DFT results

| formula | space group | system | method | remark | result | experiment |
|---|---|---|---|---|---|---|
| CsScMnCl6 | P312 | - | HSE06+BSE | - | binding energy E_b of the lowest-energy direct exciton 1.688 eV; energy of the lowest optically active exciton 3.346 eV; refractive index n at 589 nm with electron-hole interaction 1.731 | - |
| C3H6MoN2O6 | #11 | - | G0W0+BSE | - | binding energy E_b of the lowest-energy direct exciton 2.680 eV; refractive index n at 589 nm with electron-hole interaction 1.731 | - |
| Li6PO5F | #216 | - | HSE06+BSE | - | binding energy E_b of the lowest-energy direct exciton 1.691 eV; energy of the lowest optically active exciton 5.587 eV; E_onset (α = 10 μm⁻¹) 5.375 eV; 589 nm reflectivity 5.779 %; refractive index at a wavelength of 589 nm 1.633 | - |
| Sr2P2O7 | C2/m | +3.38% shear strain between [001] and [010] | HSE06+BSE | - | binding energy E_b of the lowest-energy direct exciton 0.965 eV; energy of the lowest optically active exciton 6.021 eV; refractive index n at 589 nm with electron-hole interaction 1.701 | - |
| GaKF4 | #123 | - | HSE06+BSE | - | binding energy E_b of the lowest-energy direct exciton 1.885 eV; energy of the lowest optically active exciton 6.216 eV; refractive index n at 589 nm with electron-hole interaction 1.477 | - |
| double perovskite Sr2AlTaO6 | Fm-3m | - | HSE06+BSE | - | binding energy E_b of the lowest-energy direct exciton 0.943 eV; refractive index n at 589 nm with electron-hole interaction 2.059 | - |
| KHCl2 | #140 | in the KHBr2 lattice | HSE06+BSE | - | binding energy E_b of the lowest-energy direct exciton 1.168 eV; energy of the lowest optically active exciton 5.258 eV; refractive index n at 589 nm with electron-hole interaction 1.722 | - |
| Al4GaN5 | #160 | - | HSE06+BSE | doubtful: the k-mesh, or the interpolation on it, may be too coarse | binding energy E_b of the lowest-energy direct exciton 0.360 eV; energy of the lowest optically active exciton 4.037 eV | - |
| NaH3N3C3O3Cl | R3m | - | G0W0+BSE | - | binding energy E_b of the lowest-energy direct exciton 3.568 eV; energy of the lowest optically active exciton 7.437 eV; refractive index n at 589 nm with electron-hole interaction 1.551 | - |
| Fr2AsOF5 | #107 | at a pressure of 3 GPa | HSE06+BSE | - | binding energy E_b of the lowest-energy direct exciton 2.349 eV; energy of the lowest optically active exciton 3.021 eV; refractive index n at 589 nm with electron-hole interaction 1.627 | - |
| W2ZnLu2Pb2O12 | #148 | - | HSE06+BSE | doubtful | binding energy E_b of the lowest-energy direct exciton 0.370 eV; refractive index n at 589 nm with electron-hole interaction 2.514 | - |
| ZrSrTeO6 | #149 | - | HSE06+BSE | - | binding energy E_b of the lowest-energy direct exciton 0.770 eV; 589 nm reflectivity 10.89 %; refractive index at a wavelength of 589 nm 1.985 | - |
| Li2O | #136 | relaxed from P42/mnm | HSE06+BSE | - | binding energy E_b of the lowest-energy direct exciton 0.703 eV; energy of the lowest optically active exciton 4.402 eV; refractive index n at 589 nm with electron-hole interaction 1.899 | Li2O (antifluorite (C1), Fm-3m): refractive index 1.644 (at 589 nm) |
| CrLu2O6 | #121 | [110]–[001] shear strain: +1.5% | HSE06+BSE | doubtful | binding energy E_b of the lowest-energy direct exciton 1.674 eV; energy of the lowest optically active exciton 2.609 eV | - |
| CaHF | #26 | - | HSE06+BSE | - | binding energy E_b of the lowest-energy direct exciton 1.005 eV; energy of the lowest optically active exciton 4.803 eV; refractive index n at 589 nm with electron-hole interaction 1.926 | - |
| Ti2PbMgO6 | #25 | - | HSE06+BSE | - | binding energy E_b of the lowest-energy direct exciton 0.654 eV; energy of the lowest optically active exciton 3.894 eV; refractive index n at 589 nm with electron-hole interaction 2.291 | - |